r2SCAN+rVV10 run on Sn5Se7 (C2/m), neutral Sn vacancy, site 4i at 0.33 0 0.18, Sn-rich finished: E_f = 1.09 eV
DFT (PBEsol) run on kusachiite (Bi2CuO4), neutral missing O atom (v_O), O-rich chemical potentials finished: E_f = 2.65 eV
HSE06 hybrid DFT run on As2Cu4Sr (No. 136), neutral missing Cu atom (v_Cu), relative to the pure elements, supercell of 28 atoms (remark: doubtful: it includes the strain energy of another functional's geometry) finished: E_f = 0.68 eV
r2SCAN+SOC run on InLa2Rh4Sn3 (No. 115), neutral missing Rh atom (v_Rh) (site 3 of 3), relative to the pure elements, supercell of 30 atoms (remark: doubtful: it includes the strain energy of another functional's geometry) finished: E_f = 1.07 eV
mBEEF run on HfMo14V (No. 65), neutral missing Mo atom (Va_Mo) (site 6 of 6), relative to the pure elements, supercell of 32 atoms (remark: doubtful: it includes the strain energy of another functional's geometry) finished: E_f = 3.34 eV
HSE06 hybrid DFT run on AlAs8Ga4In3 (No. 38), neutral H at an interstitial site (H_i), relative to the pure elements, supercell of 32 atoms (remark: doubtful: it includes the strain energy of another functional's geometry) finished: E_f = 1.95 eV
PET-OMat-S (machine-learned potential) run on NiSb4SnZr10 (No. 5), neutral missing Zr atom (v_Zr) (15-fold site), relative to the pure elements, supercell of 32 atoms finished: E_f = 1.75 eV
r2SCAN+rVV10 run on LaSb3Te6 (No. 11), neutral missing Sb atom (v_Sb), Sb-rich chemical potentials finished: E_f = 1.10 eV
MS0 run on Al7As2P5 (No. 160), neutral missing Al atom (v_Al) (site 5 of 7), relative to the pure elements, supercell of 56 atoms (remark: doubtful: it includes the strain energy of another functional's geometry) finished: E_f = 5.50 eV
SCAN+rVV10 run on Pb8S4Se3Te (No. 2), neutral missing S atom (v_S) (site 2 of 2), relative to the pure elements, supercell of 32 atoms (remark: doubtful: it includes the strain energy of another functional's geometry) finished: E_f = 2.42 eV
r2SCAN meta-GGA run on Heusler GaIr2Mn, neutral missing Ga atom (v_Ga), Ga-rich chemical potentials finished: E_f = 2.80 eV
DFT-LDA run on NbS4W (No. 187), neutral missing W atom (v_W), relative to the pure elements, supercell of 24 atoms (remark: doubtful: it includes the strain energy of another functional's geometry) finished: E_f = 6.48 eV
HSE06 hybrid DFT run on AlMo2W (No. 131), neutral O at an interstitial site (O_i), relative to the pure elements, supercell of 32 atoms (remark: doubtful: it includes the strain energy of another functional's geometry) finished: E_f = 0.51 eV
r2SCAN meta-GGA run on Ge5S2Se2Te (No. 8), neutral missing Se atom (v_Se) (site 2 of 2), relative to the pure elements, supercell of 30 atoms (remark: doubtful: it includes the strain energy of another functional's geometry) finished: E_f = 2.27 eV
PET-OMAD-S (machine-learned potential) run on PdTa5W4 (No. 123), neutral missing Ta atom (v_Ta) (next to 4 Pd, 6 Ta and 4 W), relative to the pure elements, supercell of 40 atoms finished: E_f = 2.82 eV
r2SCAN meta-GGA run on Ag2BaS4Sn (No. 23), neutral missing Ag atom (v_Ag), Ag-rich chemical potentials finished: E_f = 0.21 eV
DFT-LDA run on Hf2Se3Te (No. 8), neutral missing Hf atom (v_Hf) (next to 6 Se), relative to the pure elements, supercell of 36 atoms (remark: doubtful: it includes the strain energy of another functional's geometry) finished: E_f = 6.07 eV
r2SCAN+rVV10 run on CoAl2TeO8 (Cmmm), neutral O vacancy (next to 2 Al and 1 Te), 24-atom cell, from the pure elements finished: E_f = 4.28 eV
r2SCAN meta-GGA run on P2Pa (No. 129), neutral missing Pa atom (v_Pa), 24-atom supercell, P-rich conditions finished: E_f = 2.14 eV
r2SCAN meta-GGA run on In2NSr4 (No. 141), neutral missing N atom (v_N), N-rich chemical potentials finished: E_f = 2.43 eV
r2SCAN meta-GGA run on AuCa2Zn7 (No. 115), neutral missing Ca atom (v_Ca), Ca-rich chemical potentials finished: E_f = 3.04 eV
r2SCAN meta-GGA run on CO2Ti3 (No. 70), neutral missing O atom (v_O), O-rich chemical potentials finished: E_f = 4.91 eV
r2SCAN meta-GGA run on Na3O3SV (No. 161), neutral missing S atom (Va_S), S-rich chemical potentials finished: E_f = 3.73 eV
r2SCAN+rVV10 run on AgAlSe4Sn (No. 82), neutral missing Se atom (v_Se), Se-rich chemical potentials finished: E_f = 2.07 eV
r2SCAN meta-GGA run on PtGaSi (F-43m), neutral Ga vacancy, 48-atom cell, from the pure elements (remark: doubtful) finished: E_f = 1.39 eV
DFT (PBEsol) run on Al2B6Sc (No. 191), neutral missing B atom (v_B), relative to the pure elements, supercell of 54 atoms finished: E_f = 2.59 eV
PET-OMat-S (machine-learned potential) run on Al5As7Ga2 (No. 160), neutral missing As atom (v_As) (site 2 of 7), relative to the pure elements, supercell of 42 atoms finished: E_f = 2.95 eV
r2SCAN+rVV10 run on MnO8Sb2Sn (No. 65), neutral Sn antisite on the Sb site (Sn_Sb), relative to the pure elements, supercell of 24 atoms (remark: not the ground state) finished: E_f = -1.25 eV
MACE-MPA-0 (machine-learned potential) run on HgS3Sn2 (No. 139), neutral S antisite on the Sn site (S_Sn), relative to the pure elements, supercell of 30 atoms finished: E_f = 1.33 eV
r2SCAN meta-GGA run on C2SbSc4Te (No. 187), neutral Sb antisite on the Sc site (Sb_Sc) (site 2 of 2), relative to the pure elements, supercell of 32 atoms finished: E_f = 3.70 eV
BEEF-vdW run on HgSe4SiTl2 (No. 121), neutral Si antisite on the Hg site (Si_Hg), relative to the pure elements, supercell of 32 atoms (remark: doubtful: it includes the strain energy of another functional's geometry) finished: E_f = 0.56 eV
BEEF-vdW run on Ga2Mg6Sr (No. 123), neutral missing Mg atom (v_Mg) (site 3 of 3), relative to the pure elements, supercell of 36 atoms (remark: doubtful: it includes the strain energy of another functional's geometry) finished: E_f = 1.11 eV